Simulation summary

GaMnLa3S7 (No. 173) | r²SCAN | electric field gradient V_zz at La: 10.5 ×10²¹ V/m² | La-site field-gradient asymmetry parameter: 0.78 | magnitude of C_Q(La): 52.3 MHz | highest La NQR frequency: 10.5 MHz | electric field gradient V_zz at Mn: -0.51 ×10²¹ V/m² | Mn-site field-gradient asymmetry parameter: 0.00